N (β) by measurement -> heat of fusion 0.0037 eV/atom